hexagonal LaRuP in P63/mmc was studied in DFT-PBEsol, where its volume equals 19.9 Å³ per atom.